First-principles data

A sheet of ZrSeTe (P3m1) (2 layers) was studied in DFT-LDA, where its cleaving energy equals 0.3 J/m2. Within SevenNet-l3i5+D3(BJ) (machine-learned potential), a sheet of 4H-SnS2 (P63mc) (1 layer) is found to have a cleaving energy of 0.3 J/m2. Within r²SCAN+D3(BJ)-ATM, a sheet of NbMoReS6 (Cm) (3 layers) is found to have a cleaving energy of 0.3 J/m2. A two-dimensional crystal of Se2 Ta1 (P6_3/mmc) (1 monolayer) was studied in PBE+D3(BJ), where its cleaving energy equals 0.6 J/m2. Within PBE+D3(BJ), a sheet of 3R-NbSe2 (R3m) (2 layers) is found to have a cleaving energy of 0.6 J/m2. Within DFT-LDA, a sheet of GaTe (R3m) (1 layer) is found to have a cleaving energy of 0.2 J/m2. A two-dimensional crystal of S3 Se1 W2 (Pm) (1 monolayer) was studied in PBE+D3(BJ), where its cleaving energy equals 0.5 J/m2. A two-dimensional crystal of In6 S1 Se5 (Cm) (2-layer-thick film) was studied in MACE-MPA-0+D3(BJ) (machine-learned potential), where its cleaving energy equals 0.3 J/m2. Within PBE+D3(BJ), a two-dimensional crystal of S1 Se2 Te1 Zr2 (Pm) (2-layer-thick film) is found to have a cleaving energy of 0.4 J/m2. A two-dimensional crystal of alpha-GeS (3-layer-thick film) was studied in DFT-LDA, where its cleaving energy equals 0.6 J/m2. Within PBE+D3(BJ), a two-dimensional crystal of Bi1 Br6 Sb1 (C2) (2-layer-thick film) is found to have a cleaving energy of 0.2 J/m2. A sheet of TiSnPtSe6 (Cm) (2 layers) was studied in PET-OMat-S+D3(BJ) (machine-learned potential), where its cleaving energy equals 0.5 J/m2. A sheet of ScSbSeTe2 (R3m) (2 layers) was studied in PBE+D3(BJ), where its cleaving energy equals 0.8 J/m2. Within r²SCAN+D3(BJ)-ATM, a two-dimensional crystal of Cl1 Ga1 Te1 (Pnnm) (3-layer-thick film) is found to have a cleaving energy of 0.2 J/m2. Within PET-OMat-S+D3(BJ) (machine-learned potential), a two-dimensional crystal of Ga1 In1 S1 Se1 (R3m) (3-layer-thick film) is found to have a cleaving energy of 0.2 J/m2. Within PBE+D3(BJ), a sheet of SnSSe (P63mc) (3 layers) is found to have a cleaving energy of 0.4 J/m2.